{"formula": "tetragonal VGa₃", "sg": "I4/mmm", "xc": "DFT (PBEsol)", "ωln [meV]": 22.4, "twice the first moment of the Eliashberg function α²F(ω) [meV²]": 43}